r²SCAN+rVV10 with HSE06 band edges run on anti-CdCl2-type Cs2O, O_{i} defect (remark: further charges may be stable) finished: acceptor level (-/0) above E_v = 1.67 eV, acceptor level (-/0) below E_c = 0.60 eV, double acceptor level (2-/-) above E_v = 1.75 eV, double acceptor level (2-/-) below E_c = 0.52 eV
HISS run on hexagonal AuScHg (P-62m) finished: computed energy band gap = 0.00 eV
DFT (r2SCAN) run on trigonal LaLi2NaP2 (P-3m1) finished: ω_max = 419 cm^-1, frequency of the highest longitudinal optical (LO) mode at the Γ point = 419 cm^-1, centroid of the phonon DOS = 230 cm^-1, Debye temp. (from avg. phonon frequency) = 441 K, widest phononic band gap = 36 cm^-1, zero-point energy (ZPE) = 42.8 meV/atom
r²SCAN+rVV10 run on TiNF (P4/nmm) finished: theoretical density = 3.93 g/cm³, E_compound − E_competing phases = 38 meV/atom, E_coh = 6.07 eV per atom
DFT (LDA) run on triclinic Au2SnH8 (P-1), +1.6% strain along [100], no Poisson relaxation (remark: doubtful: the average over energy may be far from the value at the Fermi level itself, and can even change the other way) finished: density of electronic states g(E) within roughly 0.4 eV on either side of the Fermi level = 0.052 states/eV per atom
DFT (r2SCAN) run on tetragonal Cd2MgS2Se (I-4m2), under biaxial strain of +2.4% in the (001) plane finished: lowest optical phonon frequency at Γ (imaginary shown as negative) = 48.09 cm^-1, average κ_L at 300 K = 7.319 W/m·K, phonon thermal conductivity perpendicular to the c-axis at 300 K = 8.194 W/m·K, average κ_L at 300 K (isotopically pure) = 7.492 W/m·K
DFT (r2SCAN) run on La2NiAg3 (Pmm2) finished: main component V_zz of the EFG tensor at Ni = -5.54 ×10²¹ V/m², η_Q(Ni) = 0.78, magnitude of e²qQ/h at the Ni site = 21.7 MHz, highest-frequency Ni NQR line = 11.9 MHz
DFT (LDA) run on rhombohedral SnPb3Te4 (R-3m) finished: computed energy band gap = 0.52 eV
DFT (r2SCAN) run on Hf2PdPt3 (P4mm) finished: volume-normalized absorption cross section of a small nanosphere in water (400–700 nm) = 12 μm²/μm³, volume-normalized absorption cross section of a small nanosphere in water (700–1350 nm) = 6.9 μm²/μm³
r²SCAN+rVV10 run on trigonal CsSbP2S6(2-1-11) surface (P3) (remark: perhaps lowered by a distortion) finished: E_surf = 0.26 J m-2
r²SCAN+SOC run on orthorhombic SnCd2O4, hole carriers (remark: The undoped crystal's own electrons and holes change the coefficient by 10 μV/K or more up to 10¹⁸ per cm³ at 900 K, and the second set's often at heavier doping and lower temperature too. Those values hang on the gap, and on giving electrons and holes the same relaxation time. r2SCAN usually makes a gap too narrow. HSE06 gives these bands a gap of 2.05 eV) finished: max. power factor/τ (T = 300 K) = 23 ×10¹⁰ W/(m K² s), max. power factor/τ (T = 600 K) = 36 ×10¹⁰ W/(m K² s), max. power factor/τ (T = 900 K) = 40 ×10¹⁰ W/(m K² s)
r²SCAN+rVV10 run on monoclinic Ag2C6H3O4SBr·H2O (P2_1/c) finished: modulus of rigidity = 9 GPa, Young's modulus E = 24 GPa